Simulation summary

With SevenNet-l3i5 (machine-learned potential), we obtain for GaCuSTe [I212121] a volume of the unit cell (Z = 4) of 375.0 Å³.
With DFT (PBEsol), we obtain for rock-salt SnS a unit cell volume of 189.6 Å³ and a number of formula units Z of 4.
With DFT (PBE), we obtain for ordered Zr0.5Ti0.5Si2 [Pm] a unit cell volume (6 atoms) of 93.54 Å³.
With r2SCAN meta-GGA, we obtain for Ga12CoZr4 [Im-3m] a unit cell volume (34 atoms) of 560.7 Å³.